DFT (PBEsol) gives rock-salt scandium(III) nitride (remark: doubtful) a cell volume V of 88.99 Å³, a number of atoms in the cell of 8 and a volume per atom of 11.12 Å³.
r2SCAN meta-GGA gives FeB-type titanium monosilicide [Pnma] a cell volume V (Z = 4) of 117.9 Å³.
r2SCAN meta-GGA predicts that Ti3Si5Ge [C2] has a cell volume V of 257.0 Å³, a number of formula units Z of 2 and a volume per atom of 14.28 Å³.
SevenNet-l3i5+D3(BJ) (machine-learned potential) predicts that Sn2SiGeO8 [Pm] has a cell volume V of 125.7 Å³ and a number of formula units Z of 1.
DFT (PBEsol) gives CrFeRh2 [I4/mmm] (remark: doubtful) a cell volume V (32 atoms) of 406.9 Å³.
r2SCAN meta-GGA predicts that SnO2 (tin(IV) oxide) [P63/mmc] has a cell volume V of 345.5 Å³ and a number of atoms in the cell of 12.
r2SCAN+rVV10 gives 1T-HfSe2 [P-3m1] a cell volume V (3 atoms) of 75.66 Å³.
PET-OMATPES (a learned potential that was trained on r2SCAN), at its own relaxed structure and not DFT's predicts that Heusler Pd2TiSn has a cell volume V (16 atoms) of 265.3 Å³.